formula & symmetry & system & functional & result \\
\hline
AgAl6 & R-3 & - & r2SCAN meta-GGA & V_zz at the Ag nucleus 0.00 ×10²¹ V/m²; V_zz at the Al nucleus 0.41 ×10²¹ V/m²; electric field gradient asymmetry η at the aluminum nucleus 0.61; magnitude of the Al quadrupole coupling constant 1.47 MHz; max. NQR freq. (Al) 0.414 MHz \\
monoclinic Na2MnSiO4 & Pc, No. 7 & - & r2SCAN+U & average on-site harmonic force constant for sodium 66 N/m; average on-site harmonic force constant for manganese 182 N/m; average on-site harmonic force constant for silicon 711 N/m; average on-site harmonic force constant for oxygen 267 N/m \\
CeOsSi3 & I4mm & - & r2SCAN meta-GGA & DOS at the Fermi level 0.62 per eV per atom \\
orthorhombic Ta2Mn & Cmcm, No. 63 & - & r2SCAN meta-GGA & plasma frequency ω_p 4.87 eV; √⟨v_F²⟩ 5.79 ×10⁵ m/s; figure of merit ρ_0λ 12.6 ×10⁻¹⁶ Ω m²; smallest intraband plasma frequency 3.53 eV; maximum plasma frequency 5.53 eV; ρλ product along the best axis 9.87 ×10⁻¹⁶ Ω m² \\
monoclinic Li6Zr2O7 & C2/c, No. 15 & - & r2SCAN+SOC & spin-splitting energy ΔE (VB) 0.00 meV; linear-in-k valence-band spin-splitting parameter 0.00 eV Å; spin-orbit-induced spin splitting in the conduction band 0.00 meV; coefficient α of the linear-in-k spin splitting in the conduction band 0.00 eV Å \\
α-Sr3(PO4)2 & R-3m & holes & r2SCAN+SOC & maximum S²σ/τ at 300 K 14 ×10¹⁰ W/(m K² s); maximum S²σ/τ at 600 K 25 ×10¹⁰ W/(m K² s); maximum S²σ/τ at 900 K 27 ×10¹⁰ W/(m K² s) \\
rhombohedral Hf3Nb3SnSi & R-3, No. 148 & - & WC & density of states within about 0.4 eV of the Fermi energy 0.997 states/eV per atom \\
cubic Hf4GaS8 & F-43m, No. 216 & - & PET-OMat-S (machine-learned potential) & shear modulus (VRH average) 21.54 GPa; E_Hill 54.90 GPa; C11 66.95 GPa; C12 27.28 GPa; C44 22.77 GPa; Hill-averaged Poisson ratio 0.274 \\